DFT results

Compound  Space group  Functional  Result
tetragonal Cu1 F2 O2 Pb2  I4/mmm, tetragonal  DFT-LDA  cell volume (14 atoms) 195.6 Å³
Tc3Co  P63/mmc  r2SCAN meta-GGA  volume of the unit cell (8 atoms) 105.2 Å³; volume per atom 13.15 Å³
trigonal Ge3 Si1  P3m1, trigonal  GGA-PBEsol  unit cell volume 263.8 Å³; number of formula units Z 3; volume per atom 21.99 Å³
Al5P3Sb2  Cm  r2SCAN meta-GGA  cell volume 474.4 Å³; number of atoms in the cell 20
tetragonal As1 K1 Mn1  P4/nmm, tetragonal  r²SCAN+rVV10  volume of the conventional unit cell (6 atoms) 145.3 Å³
hexagonal Al1 Mg1 Ni2  P6<sub>3</sub>/mmc, hexagonal  HSE06 hybrid DFT  cell volume V 110.8 Å³; number of formula units Z 2; volume per atom 13.85 Å³
tetragonal C1 Si4  I4<sub>1</sub>/amd, tetragonal  HSE06 hybrid DFT  unit cell volume 313.8 Å³; number of atoms in the cell 20
rhombohedral I1 N1 Ni1 Zn1  R3m, rhombohedral  SevenNet-0 (machine-learned potential)  cell volume V (hexagonal axes) 188.1 Å³; number of formula units Z 3; volume per atom 15.67 Å³
trigonal Ga2 S3 Te1 Tl2  P3m1, trigonal  DFT-LDA  conventional cell volume 204.1 Å³; number of atoms in the cell 8; volume per atom 25.51 Å³
LaSc12Zr3N16  I4/mmm  r2SCAN meta-GGA  unit-cell volume 765.4 Å³; number of atoms in the cell 64
trigonal C1 Ge1 Pb1  P3m1, trigonal  GGA-PBEsol  volume of the unit cell 116.3 Å³; number of formula units Z 2
tetragonal Sc2 Sn1 Zn2  P4/mbm, tetragonal  PET-MAD-S 1.6 (machine-learned potential)  cell volume V 195.6 Å³; number of atoms in the cell 10
orthorhombic Al1 B2 Fe2  Cmmm, orthorhombic  r2SCAN meta-GGA  cell volume 90.60 Å³; number of formula units Z 2
monoclinic Br1 Cl3 W1  C2/m, monoclinic  rev-vdW-DF2  unit cell volume (Z = 4) 483.6 Å³
rhombohedral Ag1 La1 O2  R-3m, rhombohedral  HSE06 hybrid DFT  cell volume (hexagonal axes) 233.2 Å³; number of formula units Z 3; volume per atom 19.43 Å³
C2H10N2O5  P21212  SevenNet-0+D3(BJ) (machine-learned potential)  conventional cell volume 306.7 Å³; number of atoms in the cell 38; volume per atom 8.070 Å³